Ag6O2ClBr (Cmmm)
functional: WC
cell volume: 352.8 Å³
number of formula units Z: 2

W3O2Cl14 (P-1)
functional: r2SCAN+D4
cell volume (Z = 1): 470.6 Å³

orthorhombic Tm$_3$Pt (Pnma, no. 62)
functional: r2SCAN meta-GGA
cell volume (Z = 4): 415.4 Å³

monoclinic Hg$_2$Ge$_2$As$_3$P (C2, no. 5)
functional: r2SCAN+rVV10
cell volume: 388.3 Å³
number of formula units Z: 2

greenockite (CdS)
functional: DFT-LDA
cell volume: 95.93 Å³
number of formula units Z: 2

rhombohedral ZrN (R$\bar{3}$m, no. 166)
functional: r2SCAN meta-GGA
cell volume (hexagonal axes): 217.3 Å³
number of formula units Z: 9

cubic CeC (Fm$\bar{3}$m, no. 225)
functional: PBE+D3
cell volume: 136.8 Å³
number of formula units Z: 4

orthorhombic InGaS$_2$Te (Imm2, no. 44)
functional: DFT (PBEsol)
cell volume: 560.4 Å³
number of atoms in the cell: 20